According to DFT-r2SCAN, Ca$_8$RuIn$_2$ intermetallic (space group C2/m, monoclinic) has a magnetic moment per atom of 0.00 μ_B/atom.
According to DFT-r2SCAN, RuPt6Ni (space group P4/mmm) (on the lattice of RuIr6Ni) (remark: doubtful) has a magnetic moment per atom of 0.40 μ_B/atom.
At the DFT (LDA) level, the (110) surface of CrRuIrGa (space group F-43m) (6.3 Å film) (remark: not the ground state) shows a magnetic moment per atom of 0.45 μ_B/atom.
According to DFT-r2SCAN, wurtzite CdO (space group P63mc) has a magnetic moment per atom of 0.00 μ_B/atom.
According to DFT-r2SCAN, Ti$_3$Mn$_3$SiAs$_2$ (space group P-62m, hexagonal) has a magnetic moment per atom of 0.85 μ_B/atom.
According to DFT-r2SCAN, CoPd2Al2 (space group Cmmm) has a magnetic moment per atom of 0.00 μ_B/atom.
According to DFT-r2SCAN, Li7FeN4 (space group P21/m) has a magnetic moment per atom of 0.25 μ_B/atom.
According to DFT-r2SCAN, VFe9Co2Si4 (space group R-3m) has a magnetic moment per atom of 1.17 μ_B/atom.
At the DFT-r2SCAN level, Sr3Ge2As4 (space group P2/m) shows a magnetic moment per atom of 0.00 μ_B/atom.
According to PBEsol+SOC, AgLiMnAsTe$_4$ (space group I-4, tetragonal) has a magnetic moment per atom of 0.51 μ_B/atom.
At the DFT-r2SCAN level, 3C-SrIrO$_3$ shows a magnetic moment per atom of 0.20 μ_B/atom.
According to r²SCAN+rVV10, Tl$_2$HgNpCl$_6$ (thallium mercury neptunium chloride) (space group R3, rhombohedral) has a magnetic moment per atom of 0.30 μ_B/atom.
At the DFT-r2SCAN level, CePd2Zn3 (space group P6/mmm) (on the lattice of CeFe2Zn3) shows a magnetic moment per atom of 0.19 μ_B/atom.
According to r²SCAN+U, Ca$_3$V$_{17}$O$_{20}$ (calcium vanadium oxide) (space group R-3m, rhombohedral) has a magnetic moment per atom of 0.07 μ_B/atom.
At the DFT-r2SCAN level, WCu intermetallic (space group P2/m, monoclinic) shows a magnetic moment per atom of 0.00 μ_B/atom.
At the DFT-r2SCAN level, ZrNb$_3$Zn$_8$ intermetallic (space group P3m1, trigonal) shows a magnetic moment per atom of 0.00 μ_B/atom.
At the MS-PBEl level, HfVSe2Te2 (space group Cm) shows a magnetic moment per atom of 0.23 μ_B/atom.
At the DFT-r2SCAN level, Ba$_4$Ir$_6$O$_{19}$ (barium iridium oxide) (space group I23, cubic) shows a magnetic moment per atom of 0.00 μ_B/atom.
At the DFT-r2SCAN level, AcMgPuO6 (space group P312) shows a magnetic moment per atom of 0.11 μ_B/atom.
At the DFT-r2SCAN level, Ni$_3$Cu intermetallic (space group R-3m, rhombohedral) shows a magnetic moment per atom of 0.51 μ_B/atom.
According to DFT-r2SCAN, Nb$_3$W intermetallic (space group Cmme, orthorhombic) has a magnetic moment per atom of 0.00 μ_B/atom.
According to DFT-r2SCAN, CrGa$_4$Ge (chromium gallium germanide) (space group I4/m, tetragonal) has a magnetic moment per atom of 0.00 μ_B/atom.
According to DFT-r2SCAN, Ga₄Mn₃O₁₂Y (space group Im3̄) (remark: not the ground state) has a magnetic moment per atom of 0.60 μ_B/atom.
According to DFT-HSE06, Gd$_{15}$Cu$_{16}$VO$_{48}$ (gadolinium copper vanadium oxide) (space group R3, rhombohedral) (remark: the magnetic order is undecided) has a magnetic moment per atom of 0.06 μ_B/atom.
According to DFT-r2SCAN, Ti2Ga5 (space group P4/mbm) has a magnetic moment per atom of 0.00 μ_B/atom.
At the DFT-r2SCAN level, HfTi$_5$ intermetallic (space group Immm, orthorhombic) shows a magnetic moment per atom of 0.00 μ_B/atom.
At the DFT-r2SCAN level, Nb$_4$MoS$_4$ (niobium molybdenum sulfide) (space group I4/m, tetragonal) shows a magnetic moment per atom of 0.00 μ_B/atom.
According to DFT-r2SCAN, Al$_5$GeSe$_4$ (space group P31m, trigonal) has a magnetic moment per atom of 0.00 μ_B/atom.
According to PBEsol+SOC, ScVO$_2$Br$_2$ (space group Pmm2, orthorhombic) has a magnetic moment per atom of 0.33 μ_B/atom.
At the DFT-r2SCAN level, MnTa3B4 (space group Pmm2) (on the lattice of TiTa3B4) shows a magnetic moment per atom of 0.30 μ_B/atom.
According to DFT-r2SCAN, Y$_2$Ga$_3$ intermetallic (space group Immm, orthorhombic) has a magnetic moment per atom of 0.11 μ_B/atom.
At the PBEsol+SOC level, Co3Ga (space group Fm-3m) shows a magnetic moment per atom of 1.01 μ_B/atom.